Calculated properties

Compound & Symmetry & Functional & Remark & Result \\
\hline
Ti$_{6}$RhC$_{4}$ & Cmcm & r²SCAN & - & interband ε2 (3 eV) 16; interband ε2 (5 eV) 11 \\
In$_{2}$Te$_{5}$ & C2/m & r2SCAN+SOC & The undoped crystal's own electrons and holes change the coefficient by 10 μV/K or more up to 10¹⁹ per cm³ at 900 K, and the second set's often at heavier doping and lower temperature too. Those values hang on the gap, and on giving electrons and holes the same relaxation time. r2SCAN usually makes a gap too narrow & undoped Seebeck coefficient (best conducting, 600 K) -461 μV/K; undoped Seebeck coefficient (second, 600 K) 72 μV/K; undoped Seebeck coefficient (second, 900 K) -302 μV/K; undoped Seebeck coefficient (third, 600 K) -38 μV/K; undoped Seebeck coefficient (third, 900 K) -99 μV/K \\